Calculated properties

We ran DFT-PBEsol on tetragonal Sr2PtAuGa12 (I4/mmm) and found that its unit-cell volume is 621.6 Å³, its number of atoms in the cell is 32 and its volume per atom is 19.42 Å³.